Simulation summary

With r2SCAN+rVV10, we obtain for KAgSe (space group P6_3/mmc) a cell volume V of 158.6 Å³ and a number of formula units Z of 2.
With PBE, we obtain for MnZr2Al (space group Fm-3m) a cell volume V of 285.7 Å³ and a number of formula units Z of 4.
Calculations on Nb2PtS4Se2 (space group P3m1) with LDA yield a cell volume V of 170.4 Å³ and a number of formula units Z of 1.
Calculations on Hg2Zn5S6Se (space group R3m) with PBE yield a cell volume V (hexagonal axes, Z = 3) of 941.9 Å³.
Calculations on Zn4MnTe4Se (space group I-4) with r2SCAN+rVV10 yield a cell volume V of 549.0 Å³, a number of atoms in the cell of 20 and a volume per atom of 27.45 Å³.
With HSE06, we obtain for LuAuO2 (space group P6_3/mmc) a cell volume V (Z = 2) of 126.3 Å³.
With r2SCAN+rVV10, we obtain for Rb3LaBr6 (space group R-3c) a cell volume V (hexagonal axes) of 2389 Å³ and a number of formula units Z of 6.
With rVV10, we obtain for C6H10Cl4N4Pt (space group P-1) a cell volume V of 310.3 Å³, a number of formula units Z of 1 and a volume per atom of 12.41 Å³.
With PBE, we obtain for SnGeSi2O8 (space group Immm) a cell volume V of 231.6 Å³, a number of formula units Z of 2 and a volume per atom of 9.652 Å³.
With SevenNet-l3i5+D3(BJ) (machine-learned potential), we obtain for KLiTa2O6 (space group R3) a cell volume V (hexagonal axes) of 371.5 Å³ and a number of formula units Z of 3.
With PBEsol, we obtain for Sn2Si3 (space group R-3m) a cell volume V (hexagonal axes) of 764.5 Å³ and a number of formula units Z of 6.
With HSE06, we obtain for Ca4ClF7 (space group Pm) a cell volume V of 190.3 Å³, a number of formula units Z of 1 and a volume per atom of 15.86 Å³.
With r²SCAN, we obtain for rock-salt SnS (space group Fm-3m) a cell volume V of 195.1 Å³, a number of atoms in the cell of 8 and a volume per atom of 24.39 Å³.
Calculations on In2AlAs3 (space group C222_1) with PBEsol yield a cell volume V of 628.3 Å³ and a number of atoms in the cell of 24.
Calculations on NbWSe4 (space group P-6m2) with r2SCAN+rVV10 yield a cell volume V of 128.7 Å³, a number of atoms in the cell of 6 and a volume per atom of 21.44 Å³.
With PBE, we obtain for ZrRu2Nb2N5 (space group Imm2) a cell volume V of 212.3 Å³ and a number of atoms in the cell of 20.